Calculated properties

| Compound | Symmetry | Theory | Volume of the conventional unit cell (Z = 2) [Å³] |
|---|---|---|---|
| trigonal CaLaNpO6 | #163 | r²SCAN | 282.6 |